Simulation summary

[DFT (PBEsol)] MgZrSi (P-6m2, #187): unit-cell volume = 53.70 Å³, number of formula units Z = 1, volume per atom = 17.90 Å³
[DFT (PBE)] SnSi3O8 (Cmmm): unit-cell volume = 218.4 Å³, number of atoms in the cell = 24
[DFT (r2SCAN)] MnLaPN (P4/nmm, #129): unit-cell volume = 119.8 Å³, number of atoms in the cell = 8, volume per atom = 14.98 Å³
[DFT (r2SCAN)] MoCrC2 (P-3m1): unit-cell volume = 37.84 Å³, number of formula units Z = 1
[DFT (r2SCAN)] bcc gold: unit-cell volume (2 atoms) = 35.34 Å³, volume per atom = 17.67 Å³
[r2SCAN+rVV10] NiPSe3 (C2/m): unit-cell volume = 429.6 Å³, number of formula units Z = 4, volume per atom = 21.48 Å³
[DFT (r2SCAN)] Y2NiSiO6 (R-3, #148): unit-cell volume (hexagonal axes) = 307.9 Å³, number of atoms in the cell = 30, volume per atom = 10.26 Å³
[rev-vdW-DF2] WMoTe4 (C2/m): unit-cell volume = 613.7 Å³, number of formula units Z = 4
[DFT (r2SCAN)] Mo4TcSiB2 (I4/mcm): unit-cell volume = 396.2 Å³, number of atoms in the cell = 32
[optB88-vdW+U] C34H42N6NiS4 (P-1, #2): unit-cell volume (Z = 1) = 855.8 Å³
[MACE-MPA-0 (machine-learned potential)] SnCdS2 (P4/mmm, #123): unit-cell volume (Z = 1) = 91.49 Å³
[SevenNet-l3i5 (machine-learned potential)] Sb3S4 (P63/m, #176): unit-cell volume = 365.8 Å³, number of formula units Z = 2
[DFT (r2SCAN)] Ni2LiNa3K2O4 (C222, #21): unit-cell volume (24 atoms) = 365.3 Å³
[DFT (PBEsol)] B2AlAs3 (Imm2, #44): unit-cell volume = 196.9 Å³, number of atoms in the cell = 12
[DFT (r2SCAN)] ZrYb2S4 (I4/mmm, #139): unit-cell volume (14 atoms) = 314.4 Å³
[MACE-MPA-0 (machine-learned potential)] PbSr2BaO5 (P-42m, #111): unit-cell volume = 180.4 Å³, number of formula units Z = 1, volume per atom = 20.04 Å³